Within r2SCAN+U, with Eu²⁺ and U = 5 eV, Eu2IF3 [P4/nmm] is found to have an electronic band gap from Hubbard-corrected r2SCAN with 4f states included of 2.76 eV.